Computed values

Crystal	Symmetry	Method	avg. distance from Hf to its 3 NNs [angstrom]
ordered Hf₁.₅Zr₀.₅O	Imma	DFT-r2SCAN	2.246